Calculated properties

We ran r2SCAN meta-GGA on AlB2-type vanadium diboride and found that its net magnetic moment is 0.00 μB per formula unit.
We ran r2SCAN meta-GGA on Li2IrMoO6 in R3 (remark: another spin order may be lower) and found that its magnetic moment per formula unit is 1.00 μB.
When Ca₂CuNiO₆ in P4/mmm is calculated with DFT (PBE) (remark: another spin order may be lower), the net magnetic moment is 1.05 μB/formula unit.
When MgSbAsO₆ in P312 is calculated with HSE06 hybrid DFT, the magnetic moment per formula unit is 0.00 μB.